First-principles data

According to HSE06+SOC, holes in the valence band of yttrium nitride (space group P63/mmc, #194) has a Seebeck coefficient (1e+18 cm⁻³ doping, 300 K) of 416 μV K⁻¹, a Seebeck coefficient (1e+19 cm⁻³ doping, 300 K) of 224 μV K⁻¹, a Seebeck coefficient (1e+20 cm⁻³ doping, 300 K) of 76 μV K⁻¹ and a Seebeck coefficient (1e+21 cm⁻³ doping, 300 K) of 37 μV K⁻¹. According to r2SCAN+SOC, holes in the valence band of cadmium diphosphide (space group I4122, #98) (remark: The undoped crystal's own electrons and holes change the coefficient by 10 μV/K or more up to 10¹⁸ per cm³ at 900 K, and the second set's often at heavier doping and lower temperature too. Those values hang on the gap, and on giving electrons and holes the same relaxation time. r2SCAN usually makes a gap too narrow. HSE06 gives these bands a gap of 1.36 eV) has a Seebeck coefficient (1e+18 cm⁻³ doping, 300 K) of 491 μV K⁻¹, a Seebeck coefficient (1e+19 cm⁻³ doping, 300 K) of 296 μV K⁻¹, a Seebeck coefficient (1e+20 cm⁻³ doping, 300 K) of 124 μV K⁻¹ and a Seebeck coefficient (1e+21 cm⁻³ doping, 300 K) of 29 μV K⁻¹. According to r2SCAN+SOC, holes in the valence band of MgZn2Se3 (space group Cc, #9) has a Seebeck coefficient (1e+18 cm⁻³ doping, 300 K) of 531 μV K⁻¹, a Seebeck coefficient (1e+19 cm⁻³ doping, 300 K) of 335 μV K⁻¹, a Seebeck coefficient (1e+20 cm⁻³ doping, 300 K) of 156 μV K⁻¹ and a Seebeck coefficient (1e+21 cm⁻³ doping, 300 K) of 54 μV K⁻¹. According to r2SCAN+SOC, holes in the valence band of Mg2SnS4 (space group Pnma, #62) has a Seebeck coefficient (1e+18 cm⁻³ doping, 300 K) of 641 μV K⁻¹, a Seebeck coefficient (1e+19 cm⁻³ doping, 300 K) of 444 μV K⁻¹, a Seebeck coefficient (1e+20 cm⁻³ doping, 300 K) of 257 μV K⁻¹ and a Seebeck coefficient (1e+21 cm⁻³ doping, 300 K) of 93 μV K⁻¹. According to r2SCAN+SOC, conduction electrons in Cd2(SO4)(OH)2 (space group C2/c, #15) has a Seebeck coefficient (1e+18 cm⁻³ doping, 300 K) of -384 μV K⁻¹, a Seebeck coefficient (1e+19 cm⁻³ doping, 300 K) of -195 μV K⁻¹ and a Seebeck coefficient (1e+20 cm⁻³ doping, 300 K) of -59 μV K⁻¹. At the r2SCAN+SOC level, conduction electrons in La2HfN2S2 (space group I4/mmm, #139) (remark: The undoped crystal's own electrons and holes change the coefficient by 10 μV/K or more up to 10¹⁸ per cm³ at 900 K, and the second set's often at heavier doping and lower temperature too. Those values hang on the gap, and on giving electrons and holes the same relaxation time. r2SCAN usually makes a gap too narrow. HSE06 gives these bands a gap of 1.62 eV) shows a Seebeck coefficient (1e+18 cm⁻³ doping, 300 K) of -448 μV K⁻¹, a Seebeck coefficient (1e+19 cm⁻³ doping, 300 K) of -262 μV K⁻¹, a Seebeck coefficient (1e+20 cm⁻³ doping, 300 K) of -115 μV K⁻¹ and a Seebeck coefficient (1e+21 cm⁻³ doping, 300 K) of -45 μV K⁻¹. At the r2SCAN+SOC level, holes in CsK2PdF5 (space group P4/mbm) (remark: The holes are so heavy that they may hop rather than move in bands, which the calculation assumes) shows a Seebeck coefficient (1e+18 cm⁻³ doping, 300 K) of 834 μV K⁻¹, a Seebeck coefficient (1e+19 cm⁻³ doping, 300 K) of 636 μV K⁻¹, a Seebeck coefficient (1e+20 cm⁻³ doping, 300 K) of 437 μV K⁻¹ and a Seebeck coefficient (1e+21 cm⁻³ doping, 300 K) of 236 μV K⁻¹. According to HSE06+SOC, holes in YCuS2 (space group P212121) has a Seebeck coefficient (1e+18 cm⁻³ doping, 300 K) of 548 μV K⁻¹, a Seebeck coefficient (1e+19 cm⁻³ doping, 300 K) of 353 μV K⁻¹, a Seebeck coefficient (1e+20 cm⁻³ doping, 300 K) of 177 μV K⁻¹ and a Seebeck coefficient (1e+21 cm⁻³ doping, 300 K) of 75 μV K⁻¹. At the r2SCAN+SOC level, conduction electrons in Sr2AgSbO6 (space group P21/c, #14) (remark: The undoped crystal's own electrons and holes change the coefficient by 10 μV/K or more up to 10¹⁸ per cm³ at 900 K, and the second set's often at heavier doping and lower temperature too. Those values hang on the gap, and on giving electrons and holes the same relaxation time. r2SCAN usually makes a gap too narrow) shows a Seebeck coefficient (1e+18 cm⁻³ doping, 300 K) of -750 μV K⁻¹, a Seebeck coefficient (1e+19 cm⁻³ doping, 300 K) of -551 μV K⁻¹, a Seebeck coefficient (1e+20 cm⁻³ doping, 300 K) of -353 μV K⁻¹ and a Seebeck coefficient (1e+21 cm⁻³ doping, 300 K) of -157 μV K⁻¹. At the HSE06+SOC level, conduction electrons in lithium titanium phosphate (space group R-3c, #167) (remark: The electrons are so heavy that they may hop rather than move in bands, which the calculation assumes) shows a Seebeck coefficient (1e+18 cm⁻³ doping, 300 K) of -759 μV K⁻¹, a Seebeck coefficient (1e+19 cm⁻³ doping, 300 K) of -561 μV K⁻¹, a Seebeck coefficient (1e+20 cm⁻³ doping, 300 K) of -362 μV K⁻¹ and a Seebeck coefficient (1e+21 cm⁻³ doping, 300 K) of -160 μV K⁻¹. At the r2SCAN+SOC level, conduction electrons in silver copper sulfide (space group Cmcm, #63) (remark: The undoped crystal's own electrons and holes change the coefficient by 10 μV/K or more up to 10¹⁹ per cm³ at 600 K and up to 10¹⁹ at 900 K, and the second set's often at heavier doping and lower temperature too. Those values hang on the gap, and on giving electrons and holes the same relaxation time. r2SCAN usually makes a gap too narrow. HSE06 gives these bands a gap of 1.04 eV) shows a Seebeck coefficient (1e+18 cm⁻³ doping, 300 K) of -526 μV K⁻¹, a Seebeck coefficient (1e+19 cm⁻³ doping, 300 K) of -334 μV K⁻¹, a Seebeck coefficient (1e+20 cm⁻³ doping, 300 K) of -175 μV K⁻¹ and a Seebeck coefficient (1e+21 cm⁻³ doping, 300 K) of -59 μV K⁻¹. According to r2SCAN+SOC, holes in the valence band of AgCu2VSe4 (space group P-42m, #111) (remark: The undoped crystal's own electrons and holes change the coefficient by 10 μV/K or more up to 10¹⁹ per cm³ at 900 K, and the second set's often at heavier doping and lower temperature too. Those values hang on the gap, and on giving electrons and holes the same relaxation time. r2SCAN usually makes a gap too narrow. HSE06 gives these bands a gap of 1.59 eV) has a Seebeck coefficient (1e+18 cm⁻³ doping, 300 K) of 540 μV K⁻¹, a Seebeck coefficient (1e+19 cm⁻³ doping, 300 K) of 345 μV K⁻¹, a Seebeck coefficient (1e+20 cm⁻³ doping, 300 K) of 169 μV K⁻¹ and a Seebeck coefficient (1e+21 cm⁻³ doping, 300 K) of 58 μV K⁻¹. At the r2SCAN+SOC level, holes in the valence band of PrCuO2 (space group R-3m, #166) shows a Seebeck coefficient (1e+18 cm⁻³ doping, 300 K) of 665 μV K⁻¹, a Seebeck coefficient (1e+19 cm⁻³ doping, 300 K) of 469 μV K⁻¹, a Seebeck coefficient (1e+20 cm⁻³ doping, 300 K) of 289 μV K⁻¹ and a Seebeck coefficient (1e+21 cm⁻³ doping, 300 K) of 180 μV K⁻¹. At the r2SCAN+SOC level, holes in the valence band of augelite (Al2(PO4)(OH)3) shows a Seebeck coefficient (1e+18 cm⁻³ doping, 300 K) of 713 μV K⁻¹, a Seebeck coefficient (1e+19 cm⁻³ doping, 300 K) of 515 μV K⁻¹, a Seebeck coefficient (1e+20 cm⁻³ doping, 300 K) of 318 μV K⁻¹ and a Seebeck coefficient (1e+21 cm⁻³ doping, 300 K) of 130 μV K⁻¹. At the HSE06+SOC level, holes in the valence band of SrIn2 (space group P63/mmc, #194) shows a Seebeck coefficient (1e+18 cm⁻³ doping, 300 K) of -22 μV K⁻¹, a Seebeck coefficient (1e+19 cm⁻³ doping, 300 K) of -22 μV K⁻¹, a Seebeck coefficient (1e+20 cm⁻³ doping, 300 K) of -18 μV K⁻¹ and a Seebeck coefficient (1e+21 cm⁻³ doping, 300 K) of 15 μV K⁻¹. At the HSE06+SOC level, holes in the valence band of Ge3SeS2 (space group P21/m, #11) shows a Seebeck coefficient (1e+18 cm⁻³ doping, 300 K) of 475 μV K⁻¹, a Seebeck coefficient (1e+19 cm⁻³ doping, 300 K) of 279 μV K⁻¹, a Seebeck coefficient (1e+20 cm⁻³ doping, 300 K) of 105 μV K⁻¹ and a Seebeck coefficient (1e+21 cm⁻³ doping, 300 K) of 30 μV K⁻¹. According to HSE06+SOC, conduction electrons in lithium oxide (space group P42/mnm, #136) has a Seebeck coefficient (1e+18 cm⁻³ doping, 300 K) of -483 μV K⁻¹, a Seebeck coefficient (1e+19 cm⁻³ doping, 300 K) of -289 μV K⁻¹, a Seebeck coefficient (1e+20 cm⁻³ doping, 300 K) of -118 μV K⁻¹ and a Seebeck coefficient (1e+21 cm⁻³ doping, 300 K) of -30 μV K⁻¹. According to HSE06+SOC, holes in the valence band of alpha-lithium orthoborate has a Seebeck coefficient (1e+18 cm⁻³ doping, 300 K) of 702 μV K⁻¹, a Seebeck coefficient (1e+19 cm⁻³ doping, 300 K) of 504 μV K⁻¹, a Seebeck coefficient (1e+20 cm⁻³ doping, 300 K) of 306 μV K⁻¹ and a Seebeck coefficient (1e+21 cm⁻³ doping, 300 K) of 118 μV K⁻¹. According to r2SCAN+SOC, holes in the valence band of NbIrS4 (space group Pmn21, #31) (remark: The undoped crystal's own electrons and holes change the coefficient by 10 μV/K or more up to 10¹⁸ per cm³ at 300 K, up to 10²⁰ at 600 K and up to 10²⁰ at 900 K, and the second set's often at heavier doping and lower temperature too. Those values, of which some even have their sign reversed, hang on the gap, and on giving electrons and holes the same relaxation time. r2SCAN usually makes a gap too narrow. HSE06 gives these bands a gap of 0.85 eV) has a Seebeck coefficient (1e+18 cm⁻³ doping, 300 K) of 589 μV K⁻¹, a Seebeck coefficient (1e+19 cm⁻³ doping, 300 K) of 420 μV K⁻¹, a Seebeck coefficient (1e+20 cm⁻³ doping, 300 K) of 221 μV K⁻¹ and a Seebeck coefficient (1e+21 cm⁻³ doping, 300 K) of 27 μV K⁻¹. At the HSE06+SOC level, holes in SrGa2Sb2O7 (space group R32) shows a Seebeck coefficient (1e+18 cm⁻³ doping, 300 K) of 560 μV K⁻¹, a Seebeck coefficient (1e+19 cm⁻³ doping, 300 K) of 364 μV K⁻¹, a Seebeck coefficient (1e+20 cm⁻³ doping, 300 K) of 181 μV K⁻¹ and a Seebeck coefficient (1e+21 cm⁻³ doping, 300 K) of 84 μV K⁻¹. According to HSE06+SOC, holes in the valence band of dehydroxylated pyrophyllite (Al2Si4O11) (remark: The holes are so heavy that they may hop rather than move in bands, which the calculation assumes) has a Seebeck coefficient (1e+18 cm⁻³ doping, 300 K) of 686 μV K⁻¹, a Seebeck coefficient (1e+19 cm⁻³ doping, 300 K) of 488 μV K⁻¹, a Seebeck coefficient (1e+20 cm⁻³ doping, 300 K) of 290 μV K⁻¹ and a Seebeck coefficient (1e+21 cm⁻³ doping, 300 K) of 103 μV K⁻¹. According to r2SCAN+SOC, holes in rock-salt SrTe (space group Fm-3m) has a Seebeck coefficient (1e+18 cm⁻³ doping, 300 K) of 464 μV K⁻¹, a Seebeck coefficient (1e+19 cm⁻³ doping, 300 K) of 270 μV K⁻¹, a Seebeck coefficient (1e+20 cm⁻³ doping, 300 K) of 104 μV K⁻¹ and a Seebeck coefficient (1e+21 cm⁻³ doping, 300 K) of 29 μV K⁻¹. At the r2SCAN+SOC level, conduction electrons in MgPSeS2 (space group C2/m, #12) shows a Seebeck coefficient (1e+18 cm⁻³ doping, 300 K) of -543 μV K⁻¹, a Seebeck coefficient (1e+19 cm⁻³ doping, 300 K) of -346 μV K⁻¹, a Seebeck coefficient (1e+20 cm⁻³ doping, 300 K) of -166 μV K⁻¹ and a Seebeck coefficient (1e+21 cm⁻³ doping, 300 K) of -48 μV K⁻¹. According to r2SCAN+SOC, holes in the valence band of bismuth orthosilicate (space group I-43d, #220) has a Seebeck coefficient (1e+18 cm⁻³ doping, 300 K) of 615 μV K⁻¹, a Seebeck coefficient (1e+19 cm⁻³ doping, 300 K) of 417 μV K⁻¹, a Seebeck coefficient (1e+20 cm⁻³ doping, 300 K) of 226 μV K⁻¹ and a Seebeck coefficient (1e+21 cm⁻³ doping, 300 K) of 75 μV K⁻¹. At the HSE06+SOC level, holes in the valence band of BaSrInNbO6 (space group F-43m, #216) shows a Seebeck coefficient (1e+18 cm⁻³ doping, 300 K) of 734 μV K⁻¹, a Seebeck coefficient (1e+19 cm⁻³ doping, 300 K) of 536 μV K⁻¹, a Seebeck coefficient (1e+20 cm⁻³ doping, 300 K) of 340 μV K⁻¹ and a Seebeck coefficient (1e+21 cm⁻³ doping, 300 K) of 159 μV K⁻¹. According to HSE06+SOC, holes in PbSn3Te4 (space group Pm-3m) has a Seebeck coefficient (1e+18 cm⁻³ doping, 300 K) of -11 μV K⁻¹, a Seebeck coefficient (1e+19 cm⁻³ doping, 300 K) of 34 μV K⁻¹, a Seebeck coefficient (1e+20 cm⁻³ doping, 300 K) of 60 μV K⁻¹ and a Seebeck coefficient (1e+21 cm⁻³ doping, 300 K) of 36 μV K⁻¹. At the r2SCAN+SOC level, conduction electrons in dysprosium oxytelluride (space group I4/mmm, #139) (remark: The undoped crystal's own electrons and holes change the coefficient by 10 μV/K or more up to 10¹⁸ per cm³ at 900 K, and the second set's often at heavier doping and lower temperature too. Those values hang on the gap, and on giving electrons and holes the same relaxation time. r2SCAN usually makes a gap too narrow. In the DFT code and without spin-orbit coupling, HSE06 gives these bands a gap of 1.68 eV) shows a Seebeck coefficient (1e+18 cm⁻³ doping, 300 K) of -634 μV K⁻¹, a Seebeck coefficient (1e+19 cm⁻³ doping, 300 K) of -436 μV K⁻¹, a Seebeck coefficient (1e+20 cm⁻³ doping, 300 K) of -237 μV K⁻¹ and a Seebeck coefficient (1e+21 cm⁻³ doping, 300 K) of -55 μV K⁻¹. At the r2SCAN+SOC level, conduction electrons in Sr6GaN5 (space group P63/mcm, #193) (remark: The undoped crystal's own electrons and holes change the coefficient by 10 μV/K or more up to 10¹⁸ per cm³ at 600 K and up to 10¹⁹ at 900 K, and the second set's often at heavier doping and lower temperature too. Those values hang on the gap, and on giving electrons and holes the same relaxation time. r2SCAN usually makes a gap too narrow. HSE06 gives these bands a gap of 1.17 eV) shows a Seebeck coefficient (1e+18 cm⁻³ doping, 300 K) of -354 μV K⁻¹, a Seebeck coefficient (1e+19 cm⁻³ doping, 300 K) of -169 μV K⁻¹ and a Seebeck coefficient (1e+20 cm⁻³ doping, 300 K) of -53 μV K⁻¹. According to r2SCAN+SOC, holes in the valence band of Sr3Se2S (space group Immm, #71) has a Seebeck coefficient (1e+18 cm⁻³ doping, 300 K) of 500 μV K⁻¹, a Seebeck coefficient (1e+19 cm⁻³ doping, 300 K) of 308 μV K⁻¹, a Seebeck coefficient (1e+20 cm⁻³ doping, 300 K) of 141 μV K⁻¹ and a Seebeck coefficient (1e+21 cm⁻³ doping, 300 K) of 45 μV K⁻¹. According to HSE06+SOC, holes in Ag2CO3 (space group P21/m) has a Seebeck coefficient (1e+18 cm⁻³ doping, 300 K) of 621 μV K⁻¹, a Seebeck coefficient (1e+19 cm⁻³ doping, 300 K) of 424 μV K⁻¹, a Seebeck coefficient (1e+20 cm⁻³ doping, 300 K) of 234 μV K⁻¹ and a Seebeck coefficient (1e+21 cm⁻³ doping, 300 K) of 79 μV K⁻¹. At the r2SCAN+SOC level, conduction electrons in ordered BeTe0.5S0.5 (space group I-42d, #122) shows a Seebeck coefficient (1e+18 cm⁻³ doping, 300 K) of -453 μV K⁻¹, a Seebeck coefficient (1e+19 cm⁻³ doping, 300 K) of -264 μV K⁻¹, a Seebeck coefficient (1e+20 cm⁻³ doping, 300 K) of -106 μV K⁻¹ and a Seebeck coefficient (1e+21 cm⁻³ doping, 300 K) of -27 μV K⁻¹. At the HSE06+SOC level, holes in the valence band of ZnAlON (space group Pca21, #29) shows a Seebeck coefficient (1e+18 cm⁻³ doping, 300 K) of 578 μV K⁻¹, a Seebeck coefficient (1e+19 cm⁻³ doping, 300 K) of 380 μV K⁻¹, a Seebeck coefficient (1e+20 cm⁻³ doping, 300 K) of 193 μV K⁻¹ and a Seebeck coefficient (1e+21 cm⁻³ doping, 300 K) of 68 μV K⁻¹.